[HSE06] trigonal LuZr2N3 (P-3m1): calculated VBM–CBM gap = 0.0 eV
[evGW0] wolframite indium tantalate (P2/c): calculated VBM–CBM gap = 6.0 eV
[HSE06] Au6Zn2Sn (C2/m): calculated VBM–CBM gap = 0.0 eV
[HSE06] orthorhombic CaLaCr2O6 (Pmn21): calculated VBM–CBM gap = 1.6 eV
[HSE06] rhombohedral Rb2Ta3MoO12 (R-3m): calculated VBM–CBM gap = 0.0 eV
[r²SCAN] orthorhombic La2Th2S7 (Imm2): calculated VBM–CBM gap = 1.0 eV
[HSE12s] rhombohedral Cd2Zn5S7 (R3m): calculated VBM–CBM gap = 2.7 eV
[PBEsol] Ba6Ni5O15 (R32), +2% biaxial strain in the (10-10) plane (remark: doubtful: the gap is so narrow that the bands may be crossed or inverted): calculated VBM–CBM gap = 0.0 eV